First-principles data

Crystal  Space group  Functional  Result
ZrS2O6  No. 164  rev-vdW-DF2  cell volume V 134.2 Å³; number of atoms in the cell 9
NaFeGe3O8  No. 2  PBE+U  volume of the conventional unit cell (26 atoms) 399.1 Å³; volume per atom 15.35 Å³
In4Co  No. 139  BEEF-vdW  unit cell volume 235.6 Å³; number of atoms in the cell 10
K3Sc2PaTe6  No. 12  r2SCAN+rVV10  conventional cell volume (Z = 2) 799.7 Å³; volume per atom 33.32 Å³